| Compound | Symmetry | Functional | Result |
|---|---|---|---|
| orthorhombic MnK2S3 | Cmcm, no. 63 | r²SCAN+rVV10 | n(K 3p) per atom summed over filled states 6.0; band center ε_3p − E_F of occupied K states -13.79 eV; n(Mn 3d) per atom summed over filled states 5.3; band center ε_3d − E_F of occupied Mn states -3.24 eV; n(S 3p) per atom summed over filled states 4.9; band center ε_3p − E_F of occupied S states -2.53 eV |
| orthorhombic Rh3Fe2Si | Cmmm, no. 65 | r2SCAN | n(Fe 3d) per atom summed over filled states 6.4; band center ε_3d − E_F of occupied Fe states -3.79 eV; n(Rh 4d) per atom summed over filled states 8.4; band center ε_4d − E_F of occupied Rh states -3.33 eV; n(Si 3p) per atom summed over filled states 2.8; band center ε_3p − E_F of occupied Si states -5.21 eV |
| monoclinic La2SrF8 | Cm, no. 8 | r2SCAN | n(La 5d) per atom summed over filled states 0.9; occupied La 5d band center relative to the valence band maximum -1.87 eV; n(La 4f) per atom summed over filled states 0.2; occupied La 4f band center relative to the valence band maximum -1.10 eV; n(F 2p) per atom summed over filled states 5.6; occupied F 2p band center relative to the valence band maximum -1.10 eV |
| triclinic PtIr4Rh7 | P-1, no. 2 | r2SCAN | n(Rh 4d) per atom summed over filled states 8.1; band center ε_4d − E_F of occupied Rh states -3.22 eV; n(Ir 5d) per atom summed over filled states 7.8; band center ε_5d − E_F of occupied Ir states -3.77 eV; n(Pt 5d) per atom summed over filled states 8.8; band center ε_5d − E_F of occupied Pt states -4.08 eV |
| CrAl3 | I4/mmm | r2SCAN | n(Cr 3d) per atom summed over filled states 5.3; band center ε_3d − E_F of occupied Cr states -1.84 eV; n(Al 3p) per atom summed over filled states 2.2; band center ε_3p − E_F of occupied Al states -4.08 eV |
| tetragonal GaAu2BaSi | P4/nmm, no. 129 | r2SCAN | n(Ba 5p) per atom summed over filled states 6.0; band center ε_5p − E_F of occupied Ba states -13.25 eV; n(Au 5d) per atom summed over filled states 9.6; band center ε_5d − E_F of occupied Au states -5.05 eV; n(Ga 4s) per atom summed over filled states 1.4; band center ε_4s − E_F of occupied Ga states -5.97 eV |
| orthorhombic GaNb2Hf | Cmcm, no. 63 | r2SCAN | n(Ga 4p) per atom summed over filled states 2.4; band center ε_4p − E_F of occupied Ga states -2.39 eV |
| Pu2Pt3Si5 | Ibam | r2SCAN | n(Si 3p) per atom summed over filled states 2.7; band center ε_3p − E_F of occupied Si states -4.37 eV |
| hexagonal In3AgPdIrY3 | P-6, no. 174 | r2SCAN | n(Y 4d) per atom summed over filled states 2.0; band center ε_4d − E_F of occupied Y states -2.29 eV; n(Ir 5d) per atom summed over filled states 8.1; band center ε_5d − E_F of occupied Ir states -2.42 eV; n(Pd 4d) per atom summed over filled states 9.3; band center ε_4d − E_F of occupied Pd states -3.03 eV |
| orthorhombic Ba2PbSi2O10S | Pnma, no. 62 | r2SCAN | n(Ba 5p) per atom summed over filled states 6.0; occupied Ba 5p band center relative to the valence band maximum -10.55 eV; n(Pb 6s) per atom summed over filled states 1.7; occupied Pb 6s band center relative to the valence band maximum -5.00 eV; n(Pb 6p) per atom summed over filled states 1.0; occupied Pb 6p band center relative to the valence band maximum -2.47 eV |
| KAg2CrCl6 | R3 | r²SCAN+U+rVV10 | n(Cl 3p) per atom summed over filled states 5.5; occupied Cl 3p band center relative to the valence band maximum -2.89 eV |
| monoclinic V2Ta4Ge3C3 | C2/c, no. 15 | r2SCAN | n(Ta 5d) per atom summed over filled states 4.0; band center ε_5d − E_F of occupied Ta states -3.82 eV; n(V 3d) per atom summed over filled states 3.9; band center ε_3d − E_F of occupied V states -2.62 eV; n(Ge 4s) per atom summed over filled states 1.4; band center ε_4s − E_F of occupied Ge states -9.29 eV |
| orthorhombic CuBa2Ge3 | Fmmm, no. 69 | r2SCAN | n(Ge 4p) per atom summed over filled states 3.4; band center ε_4p − E_F of occupied Ge states -2.43 eV |
| tetragonal CuPtPdNi | I-4m2, no. 119 | r2SCAN | n(Ni 3d) per atom summed over filled states 8.7; band center ε_3d − E_F of occupied Ni states -2.14 eV; n(Pd 4d) per atom summed over filled states 9.3; band center ε_4d − E_F of occupied Pd states -3.11 eV; n(Pt 5d) per atom summed over filled states 9.1; band center ε_5d − E_F of occupied Pt states -3.30 eV |
| monoclinic CaC2O4·H2O | P21/c, no. 14 | r²SCAN+rVV10 | n(H 1s) per atom summed over filled states 0.4; occupied H 1s band center relative to the valence band maximum -6.68 eV; n(C 2p) per atom summed over filled states 1.9; occupied C 2p band center relative to the valence band maximum -6.05 eV; n(O 2p) per atom summed over filled states 4.8; occupied O 2p band center relative to the valence band maximum -3.09 eV |
| monoclinic Sn2Ni2Ba | C2/m, no. 12 | r2SCAN | n(Ba 5p) per atom summed over filled states 6.0; band center ε_5p − E_F of occupied Ba states -13.62 eV; n(Ni 3d) per atom summed over filled states 9.0; band center ε_3d − E_F of occupied Ni states -1.65 eV; n(Sn 5s) per atom summed over filled states 1.6; band center ε_5s − E_F of occupied Sn states -7.45 eV |